PBEsol predicts that TaNb3C2 (Pmn21) has a unit cell volume of 164.6 Å³ and a number of atoms in the cell of 12.